DFT results

HSE06 + spin-orbit coupling gives mobile electrons in H6O2ZrF6 (C2/c) (remark: The electrons are so heavy that they may hop rather than move in bands, which the calculation assumes) a Seebeck coefficient at 600 K (doping 1e+18 per cm³) of -852 μV/K, a Seebeck coefficient at 600 K (doping 1e+19 per cm³) of -654 μV/K, a Seebeck coefficient at 600 K (doping 1e+20 per cm³) of -455 μV/K and a Seebeck coefficient at 600 K (doping 1e+21 per cm³) of -253 μV/K. HSE06 + spin-orbit coupling gives mobile electrons in NASICON-type SrZr4P6O24 (remark: The electrons are so heavy that they may hop rather than move in bands, which the calculation assumes) a Seebeck coefficient at 600 K (doping 1e+18 per cm³) of -763 μV/K, a Seebeck coefficient at 600 K (doping 1e+19 per cm³) of -564 μV/K, a Seebeck coefficient at 600 K (doping 1e+20 per cm³) of -366 μV/K and a Seebeck coefficient at 600 K (doping 1e+21 per cm³) of -165 μV/K.